compound; space group; functional; result
SrPdSn2; Cmcm; r2SCAN; "mean Bader charge (Sr) 1.41 e; mean Bader charge (Pd) -0.98 e; mean Bader charge (Sn) -0.21 e"
Y3Ru; Pnma; r2SCAN; "mean Bader charge (Y) 1.03 e; mean Bader charge (Ru) -3.09 e"
diphosphorus trisulfide (P2S3); P21/c; r2SCAN+rVV10; "mean Bader charge (P) 0.87 e; mean Bader charge (S) -0.58 e"
RuIrZn; I4mm; r2SCAN; "mean Bader charge (Ru) 0.03 e; mean Bader charge (Ir) -0.39 e; mean Bader charge (Zn) 0.36 e"
AgZnRhF6; P-31c; r2SCAN; "mean Bader charge (Ag) 0.87 e; mean Bader charge (Zn) 1.51 e; mean Bader charge (Rh) 1.65 e; mean Bader charge (F) -0.67 e"
ZrTiRh2; P4/mmm; r2SCAN; "mean Bader charge (Zr) 1.38 e; mean Bader charge (Ti) 1.50 e; mean Bader charge (Rh) -1.44 e"
Na2H2P2O6·6H2O; C2/c; r2SCAN+rVV10; "mean Bader charge (Na) 0.89 e; mean Bader charge (H) 0.63 e; mean Bader charge (P) 3.04 e; mean Bader charge (O) -1.39 e"
La4SnTe2S; Imma; r2SCAN+rVV10; "mean Bader charge (La) 1.53 e; mean Bader charge (Sn) -1.81 e; mean Bader charge (Te) -1.39 e; mean Bader charge (S) -1.55 e"
Ti5Ta4Nb; C2/m; r2SCAN; "mean Bader charge (Ti) 0.71 e; mean Bader charge (Ta) -0.79 e; mean Bader charge (Nb) -0.39 e"
BaPdGa3; I4mm; r2SCAN; "mean Bader charge (Ba) 1.23 e; mean Bader charge (Pd) -0.91 e; mean Bader charge (Ga) -0.11 e"
Sc5RhPt2; Pbam; r2SCAN; "mean Bader charge (Sc) 1.51 e; mean Bader charge (Rh) -2.63 e; mean Bader charge (Pt) -2.45 e"
CeMnAl2; Cmcm; r2SCAN; "mean Bader charge (Ce) 0.90 e; mean Bader charge (Mn) -1.49 e; mean Bader charge (Al) 0.29 e"